Within DFT (PBEsol), Sr2PdSiC6 (space group R3m) is found to have an enthalpy of formation of -0.3 eV per atom.
RbLaNb2O7 (space group P4/mmm) was studied in DFT (r2SCAN), where its mean atomic volume equals 15 Å3/atom.